CsMnHP₃O₁₀ (space group No. 5) | r²SCAN+U | n(P 3p) per atom summed over filled states 1.1 | occupied P 3p band center relative to the valence band maximum -6.14 eV | n(O 2p) per atom summed over filled states 5.0 | occupied O 2p band center relative to the valence band maximum -3.65 eV
C₁₂H₁₂Cl₄Cu₂N₆ (space group No. 15), (110) slab, outermost layer H, subsurface H (out of CH₂), N, H, CH (out of CH₂), C and 2 C | r²SCAN+rVV10 | site-projected magnetic moment of the outermost Cu atoms 0.57 Bohr magnetons
KTl(BH4)2 (space group R-3m) | r2SCAN | Vzz at the B nucleus -0.033 ×10²¹ V/m² | ηQ(B) 0.00 | B NQCC (absolute value) 0.032 MHz | highest nuclear quadrupole resonance frequency of boron 0.016 MHz
Sr₂Cu(BO₃)₂ (space group No. 14) | r2SCAN | depth of the opposite-spin VBM below the overall VBM 0.74 eV | opposite-spin conduction band edge above the CBM 2.50 eV
Zr5Ir3 (space group P63/mcm) | r2SCAN | mean onsite force constant of the zirconium atoms 135 N/m | mean onsite force constant of the iridium atoms 115 N/m
LuOsB₂ (space group No. 62) | r2SCAN (remark: metallic, and in good metals electrons carry most of the heat) | Pugh's ratio B/G 1.62 | compressional wave velocity 5.58 km/s | transverse sound velocity 3.25 km/s | Debye-averaged speed of sound 3.60 km/s | θD 470 K | amorphous limit of the lattice thermal conductivity 1.3 W/(m·K)
Cs2YNpS4 (space group P2/m) | r²SCAN+rVV10 shifted to the HSE06 gap | calculated excess of the optical onset over the energy gap 0.12 eV | direct absorption edge (α = 10 μm⁻¹) 2.77 eV | direct absorption coefficient at 589 nm 4.5 per μm | ideal solar conversion efficiency of a 0.5 micron thick PV cell without phonon-assisted absorption 23.5 %
YCu4 (space group I4/mmm) | r2SCAN | C11 162 GPa | C12 104 GPa | C13 73.6 GPa | C33 165 GPa | C44 2.5 GPa | C66 40.2 GPa
GaGeSbSe (space group P3m1) | r²SCAN+rVV10 and r²SCAN | Frohlich constant for electrons 0.120 | e⁻ polaron binding energy 3.1 meV | polaron mass for electrons 0.17 m₀ | hole Fröhlich coupling constant 0.187 | hole polaron binding energy 4.8 meV | hole-polaron mass m_pol 0.28 m₀
WRh3 (space group P63/mmc) | r2SCAN | lowest optical-branch frequency at the BZ center (negative for an imaginary mode) 104.2 1/cm
Be₂GeSiAs₄ (space group No. 82), neutral vacancy on the arsenic sublattice, As-rich | r2SCAN | formation energy E_f 3.05 eV
Ga₂SiO₄F₂ (space group No. 62) | r2SCAN (remark: without LO-TO splitting) | highest Γ-point phonon frequency 975 1/cm
ZrSb (space group No. 198) | r2SCAN | ωp 3.74 eV | rms Fermi velocity ⟨v_F²⟩^(1/2) 5.23 ×10⁵ m/s | ρ·λ 19.4 ×10⁻¹⁶ Ω m²
AgCu2SbS4 (space group I-42m), (111) surface | r²SCAN+rVV10 | surface energy per unit area 0.51 J m-2
ZnMnIrO₆ (space group No. 163) | r²SCAN+U | Pugh's ratio B/G 2.24 | compressional wave velocity 5.85 km/s | transverse sound velocity 3.09 km/s | Debye-averaged speed of sound 3.46 km/s | θD 471 K | amorphous limit of the lattice thermal conductivity 1.4 W/(m·K)
Sb₂Ga₂O₄SeS (space group No. 107) | PBEsol+D3(BJ) | enthalpy of formation -1.23 eV per atom
CaYCu₂ (space group No. 38) | r2SCAN | enthalpy of formation -0.14 eV per atom
Sc₃NiRh₂ (space group No. 123) | r2SCAN | abs. cross section per particle volume (small sphere in water, 400–700 nm) 22 μm²/μm³ | abs. cross section per particle volume (small sphere in water, 700–1350 nm) 6.4 μm²/μm³
W₃MoTe₈ (space group No. 187) | r²SCAN+rVV10 | average volume per atom 25.7 A^3/atom
Y₂Rh₄Ge₃ (space group No. 64) | r2SCAN | bare Drude plasma energy 2.57 eV | lowest bare plasma energy over all polarisations 2.23 eV | energy of the lowest plasmon mode 16.89 eV | total solar absorptance of an opaque surface 44 % | fraction of daylight transmitted by a 10-nm-thick film 22 % | spectral extent of optical hyperbolicity 0.00 eV
BaCa₂Ag₂In₂ (space group No. 166) | r2SCAN | g(EF) 0.93 per eV per atom
PrAuSn (space group No. 186) | r²SCAN + SOC (remark: The undoped crystal's own electrons and holes change the coefficient by 10 μV/K or more up to 10²⁰ per cm³ at 300 K, up to 10²⁰ at 600 K and up to 10²⁰ at 900 K, and the second set's often at heavier doping and lower temperature too. Those values, of which some even have their sign reversed, hang on the overlap, and on giving electrons and holes the same relaxation time. r2SCAN can close a real gap. In the DFT code and without spin-orbit coupling, HSE06 gives these bands no gap) | intrinsic σ/τ at 300 K 39 ×10¹⁸ per Ω m s | intrinsic σ/τ at 600 K 44 ×10¹⁸ per Ω m s | intrinsic σ/τ at 900 K 48 ×10¹⁸ per Ω m s
LiAgZnGaAlS₅ (space group No. 4), substitutional phosphorus on the sulfur site | r²SCAN, against HSE06's band edges | acceptor ionization energy 1.16 eV | deepest defect transition level, from the nearer of the VBM and CBM 1.16 eV | acceptor PL peak energy 1.95 eV | classical barrier for nonradiative carrier capture 3.16 eV
orthorhombic BiB₃O₆, hole transport | HSE06 + SOC | S (300 K, doping 1e+18 cm⁻³) 686 μV K⁻¹ | S (300 K, doping 1e+19 cm⁻³) 488 μV K⁻¹ | S (300 K, doping 1e+20 cm⁻³) 292 μV K⁻¹ | S (300 K, doping 1e+21 cm⁻³) 116 μV K⁻¹